Computed values

Q: What does r2SCAN+rVV10 give for tetragonal AuSn3Se2 (I4/mmm, no. 139)?
A: The Au-5d N(E_F) per eV per Au atom is 0.076, the Sn-5s N(E_F) per eV per Sn atom is 0.073, the Sn-5p N(E_F) per eV per Sn atom is 0.32 and the Se-4p N(E_F) per eV per Se atom is 0.12.

Q: What does r2SCAN+rVV10 give for amorphous In85Ge15 oxide (remark: a learned potential made the glass)?
A: The volumetric mass density is 6.53 g/cm³.

Task: estimate the HSE06+SOC result for orthorhombic Sc2Pt3Si2 (Pbam, no. 55).
Answer: intrinsic Seebeck coefficient at room temperature with DOS scattering 13 uV/K, intrinsic Seebeck coefficient at 600 K with DOS scattering 22 uV/K and intrinsic Seebeck coefficient at 900 K with DOS scattering 24 uV/K

Task: estimate the HSE06 hybrid DFT result for Cu2ZnSiTe2Se2 (C2).
Answer: calculated E_g 1.57 eV

Task: estimate the r2SCAN+rVV10 and r2SCAN result for SeS2 (C2) (remark: signs depend on the cell's orientation).
Answer: piezoelectric matrix element e14 (stress-charge form) 0.01 C/m², piezoelectric matrix element e16 (stress-charge form) -0.05 C/m², piezoelectric matrix element e21 (stress-charge form) -0.03 C/m², piezoelectric matrix element e22 (stress-charge form) -0.09 C/m², piezoelectric matrix element e23 (stress-charge form) -0.08 C/m² and piezoelectric matrix element e25 (stress-charge form) -0.02 C/m²

Task: estimate the r2SCAN with HSE06 band edges result for the Ga2AsP (001)/Ni2B interface (remark: this method failed its lab check).
Answer: electron Schottky barrier 1.01 eV and hole Schottky barrier 0.80 eV

Task: estimate the r2SCAN meta-GGA result for tetragonal ordered Ba0.75Sr0.25Zn (P4/mmm, no. 123).
Answer: perceptual lightness L* 82, a* value -2, b* value -5 and chroma (C*_ab) 5

Q: What does HSE06 hybrid DFT give for a monoclinic Cu2CdGeSe3S(110) slab (Cm, no. 8) (a half-occupied layer of Cd termination above Se, from the bulk band edges)?
A: The CBM depth below vacuum is 4.30 eV.